Simulation summary

triclinic Mn2BaAsN2 (P-1) / r²SCAN / ωp 0.44 eV / square root of the mean-square Fermi velocity 1.54 ×10⁵ m/s / product of electrical resistivity ρ and carrier mean free path λ 427 ×10⁻¹⁶ Ω m² / lowest Drude plasma frequency 0.14 eV / maximum Drude plasma frequency 0.73 eV / product of resistivity and electron mean free path along the most favourable axis 168 ×10⁻¹⁶ Ω m²
TlNiMnSe3 (P21/m) / r²SCAN / ωp 1.87 eV / square root of the mean-square Fermi velocity 2.61 ×10⁵ m/s / product of electrical resistivity ρ and carrier mean free path λ 40.1 ×10⁻¹⁶ Ω m² / lowest Drude plasma frequency 1.05 eV / maximum Drude plasma frequency 2.65 eV / product of resistivity and electron mean free path along the most favourable axis 22.2 ×10⁻¹⁶ Ω m²